DFT results

## K2NdSmS4 (space group P2/m, #10)
r2SCAN+rVV10 results
electron density of states mass: 1.1 m_e
effective density of conduction states at 300 K: 2.9e+19 per cm³
distance to the next conduction band: 0.02 eV
hole mass: 0.91 m_e
hole density of states mass: 1.7 m_e
effective density of valence states at 300 K: 5.6e+19 per cm³

## Ra4Ta4O11 (space group P4/mmm, #123)
r²SCAN results
bulk modulus: 166 GPa